Simulation summary

Task: estimate the r2SCAN result for Lu₂Ni₂Sn intermetallic in Immm.
Answer: magnetic moment 0.00 μB per formula unit

Q: What does r2SCAN+rVV10 give for the copper zinc titanium telluride Cu₂ZnTiTe₄ in I4̄2m?
A: The total spin moment is 0.00 μB/formula unit.

Task: estimate the r2SCAN+U result for the strontium gallium molybdenum oxide Sr₄GaMoO₈ in Cmmm.
Answer: magnetic moment 0.00 μB per formula unit

Task: estimate the vdW-DF result for Ti₃RuCd₂ intermetallic in P4/mmm (remark: another spin order may be lower).
Answer: net magnetic moment 0.68 μB/formula unit

Q: What does r2SCAN give for Mg₆Cd₃Tl intermetallic in P2₁/m?
A: The net magnetic moment per formula unit is 0.00 μB.

Q: What does PBE give for MnZn₃ intermetallic in C222?
A: The net magnetic moment is 0.00 μB/formula unit.

Q: What does PBEsol give for RbSc3Bi2Te2 in R-3m?
A: The net moment per formula unit is 0.00 μB.

Q: What does r2SCAN give for ZnPtO2 in P42/mmc?
A: The net moment per formula unit is 0.00 μB.

Task: estimate the r2SCAN result for T′-type La₃Ni₂O₆ (remark: the magnetic order is undecided).
Answer: net magnetic moment 0.00 μB per formula unit

Q: What does r2SCAN give for TiFeIr₂ intermetallic in P4/mmm?
A: The total magnetic moment per formula unit is 0.00 μB.

Q: What does r2SCAN+rVV10 give for F₂OSrZn in Cmcm?
A: The net magnetic moment is 0.00 μB per formula unit.

Task: estimate the PBE result for the strontium palladium hydride SrPdH₃ in Pm3̄m.
Answer: total spin moment 0.00 μB per formula unit

Q: What does r2SCAN+U give for the strontium manganese ruthenium oxide Sr₃MnRuO₇ in I4mm?
A: The total spin moment is 0.00 μB per formula unit.

Q: What does r2SCAN give for SiTe₃ in P4₁?
A: The total spin moment per formula unit is 0.00 μB.

Task: estimate the r2SCAN+U result for the potassium iron indium oxide K₃FeIn₂O₆ in C2/m.
Answer: net magnetic moment 0.00 μB per formula unit

Q: What does r2SCAN give for the manganese gallium nitride Mn₃GaN in Pm3̄m?
A: The net magnetic moment per formula unit is 8.38 μB.

Q: What does r2SCAN give for Pt2Si3 in R-3m?
A: The total spin moment is 0.00 μB/formula unit.

Task: estimate the r2SCAN result for Mn2Ni3Ga in P-3m1 (remark: the magnetic order is undecided).
Answer: net magnetic moment 4.09 μB/formula unit

Q: What does HSEsol give for BeCu₂SiTe₄ in I4̄?
A: The magnetic moment is 0.00 μB per formula unit.

Task: estimate the r2SCAN result for SrCa6Ir in C2/c.
Answer: net moment per formula unit 0.00 μB

Task: estimate the r2SCAN+U result for the tungsten molybdenum oxide W₁₁MoO₃₆ in Pmmm.
Answer: net moment 0.00 μB/formula unit

Q: What does PBEsol+SOC give for the gadolinium palladium gallium silicide GdPd₂Ga₂Si in Cmmm (remark: another spin order may be lower)?
A: The total spin moment is 6.94 μB/formula unit.

Q: What does r2SCAN give for Au₂STe in Cm?
A: The total spin moment per formula unit is 0.00 μB.

Task: estimate the r2SCAN+U result for the titanium vanadium oxide TiV₁₅O₂₄ in P1.
Answer: net magnetic moment per formula unit 5.00 μB